Calculated properties

Formula & Space group & Functional & Remark & Magnetic moment per formula unit [μB] \\
\hline
tetragonal intermetallic Fe$_{2}$Ru$_{9}$Au & P4/mmm & SCAN & doubtful; another spin order may be lower & 0.81 \\